When Mn2Pd3Pt [Cmmm, orthorhombic] is calculated with r2SCAN, the ωp is 4.56 eV, the rms band velocity at the Fermi level is 5.91 ×10⁵ m/s, the interconnect figure of merit ρλ is 14.8 ×10⁻¹⁶ Ω m², the ωp,min is 3.87 eV, the maximum plasma energy ħω_p is 5.17 eV and the resistivity scaling figure of merit ρλ for the best axis is 12.1 ×10⁻¹⁶ Ω m².
When Y6NiS5 [C2/m, monoclinic] is calculated with r2SCAN, the ωp is 1.74 eV, the rms band velocity at the Fermi level is 3.07 ×10⁵ m/s, the interconnect figure of merit ρλ is 53.0 ×10⁻¹⁶ Ω m², the ωp,min is 1.65 eV, the maximum plasma energy ħω_p is 1.89 eV and the resistivity scaling figure of merit ρλ for the best axis is 44.8 ×10⁻¹⁶ Ω m².
When Ag4ZnIn2 [C2/m] is calculated with r2SCAN, the ωp is 6.67 eV, the rms band velocity at the Fermi level is 11.0 ×10⁵ m/s, the interconnect figure of merit ρλ is 13.0 ×10⁻¹⁶ Ω m², the ωp,min is 5.55 eV, the maximum plasma energy ħω_p is 7.35 eV and the resistivity scaling figure of merit ρλ for the best axis is 11.1 ×10⁻¹⁶ Ω m².
We ran r2SCAN on HfCoPtZn [F-43m, cubic] and found that its ωp is 3.93 eV, its rms band velocity at the Fermi level is 5.72 ×10⁵ m/s and its interconnect figure of merit ρλ is 18.6 ×10⁻¹⁶ Ω m².